* α-SnO in P4/nmm, no. 129, nanosheet, layer count 1: PBE+D3(BJ) cleavage energy E$_{cl}$ 0.6 J/m2
* FeSe in P4/nmm, no. 129, nanosheet, 4L: DFT (LDA) (remark: doubtful) cleavage energy E$_{cl}$ 0.4 J/m2
* As$_2$Se$_3$ in C2/m, no. 12, nanosheet, 2L: PET-OMAD-S+D3(BJ) (machine-learned potential) cleavage energy E$_{cl}$ 0.8 J/m2
* TiSn$_3$S$_7$Se in Cm, no. 8, nanosheet, layer count 1: r2SCAN+D3(BJ) cleavage energy E$_{cl}$ 0.3 J/m2
* MoSeTe in P6$_3$mc, no. 186, nanosheet, layer count 1: DFT (LDA) cleavage energy E$_{cl}$ 0.3 J/m2
* ordered WS$_{0.5}$Se$_{1.5}$ in Pmn2$_1$, no. 31, nanosheet, 2L: PET-OMAD-S+D3(BJ) (machine-learned potential) cleavage energy E$_{cl}$ 0.9 J/m2
* SnSSe in Pm, no. 6, nanosheet, 2L: SevenNet-l3i5+D3(BJ) (machine-learned potential) cleavage energy E$_{cl}$ 0.3 J/m2
* Bi2SSeTe in R3m, two-dimensional crystal, 2 layers: DFT (LDA) cleavage energy E$_{cl}$ 0.3 J/m2
* 2H-WS$_2$, nanosheet, 4L: DFT (LDA) cleavage energy E$_{cl}$ 0.3 J/m2
* ZrTe$_2$ in P$\bar{3}$m1, no. 164, nanosheet, 5L: PBE+D3(BJ) cleavage energy E$_{cl}$ 0.6 J/m2
* AuScSSe in P3m1, no. 156, nanosheet, 3L: PBE+D3(BJ) cleavage energy E$_{cl}$ 0.5 J/m2
* MgSn3O4 in I4mm, sheet, 1 layer: MACE-MPA-0+D3(BJ) (machine-learned potential) cleavage energy E$_{cl}$ 0.6 J/m2
* 3R-MoSSe in R3m, sheet, 3 layers: r2SCAN+D3(BJ) cleavage energy E$_{cl}$ 0.5 J/m2
* Al$_2$PCl in Pmn2$_1$, no. 31, nanosheet, 2L: PBE+D3(BJ) cleavage energy E$_{cl}$ 0.2 J/m2
* SnZnSe$_2$ in R3m, no. 160, nanosheet, 2L: PBE+D3(BJ) cleavage energy E$_{cl}$ 0.4 J/m2
* Sb$_2$Se$_3$ in Pnma, no. 62, nanosheet, 2L: PBE+D3(BJ) cleavage energy E$_{cl}$ 0.6 J/m2
* 4H-CdI$_2$ in P6$_3$mc, no. 186, nanosheet, 3L: PBE+D3(BJ) cleavage energy E$_{cl}$ 0.2 J/m2
* HfNbS4 in P2/m, sheet, 1 layer: PBE+D3(BJ) cleavage energy E$_{cl}$ 0.5 J/m2
* WSTe in R3m, sheet, 2 layers: PET-MAD-S 1.6+D3(BJ) (machine-learned potential) cleavage energy E$_{cl}$ 0.5 J/m2
* MgCd$_2$Cl$_6$ in P$\bar{3}$1m, no. 162, nanosheet, 3L: PBE+D3(BJ) cleavage energy E$_{cl}$ 0.2 J/m2
* ordered In$_{0.5}$Ga$_{0.5}$Se in R3m, no. 160, nanosheet, 3L: PBE+D3(BJ) cleavage energy E$_{cl}$ 0.3 J/m2
* BN in P$\bar{6}$m2, no. 187, nanosheet, layer count 1: rev-vdW-DF2 cleavage energy E$_{cl}$ 0.3 J/m2
* ordered Ga$_{0.5}$Al$_{0.5}$Te in P3m1, no. 156, nanosheet, 2L: PET-MAD-S 1.6+D3(BJ) (machine-learned potential) cleavage energy E$_{cl}$ 0.3 J/m2
* WO$_2$ in R3m, no. 160, nanosheet, layer count 1: PET-OMAD-S+D3(BJ) (machine-learned potential) cleavage energy E$_{cl}$ 0.6 J/m2
* Ge$_2$SbBiS$_5$ in P3m1, no. 156, nanosheet, layer count 1: rev-vdW-DF2 cleavage energy E$_{cl}$ 0.3 J/m2
* Sn$_3$S$_2$Se$_4$ in R3, no. 146, nanosheet, layer count 1: r2SCAN+D3(BJ) cleavage energy E$_{cl}$ 0.3 J/m2
* C in R$\bar{3}$m, no. 166, nanosheet, layer count 1: DFT (LDA) cleavage energy E$_{cl}$ 0.1 J/m2
* ordered In$_{0.5}$Ga$_{0.5}$S in P$\bar{3}$m1, no. 164, nanosheet, layer count 1: MACE-MPA-0+D3(BJ) (machine-learned potential) cleavage energy E$_{cl}$ 0.3 J/m2
* 4H-SnS2 in P63mc, sheet, 3 layers: revPBE+D3(BJ) cleavage energy E$_{cl}$ 0.6 J/m2
* 2H-WSSe in P63mc, sheet, 4 layers: PET-OMat-S+D3(BJ) (machine-learned potential) cleavage energy E$_{cl}$ 0.6 J/m2
* FeCl$_2$ in R$\bar{3}$m, no. 166, nanosheet, 3L: rev-vdW-DF2 cleavage energy E$_{cl}$ 0.2 J/m2
* VS$_2$ in P$\bar{3}$m1, no. 164, nanosheet, 2L: r2SCAN+D3(BJ) cleavage energy E$_{cl}$ 0.5 J/m2